Simulation summary

PET-OMat-S+D3(BJ) (machine-learned potential) run on hexagonal close-packed Ar, at 8 GPa (remark: without LO-TO splitting) finished: highest optical phonon frequency at Γ = 198 cm^-1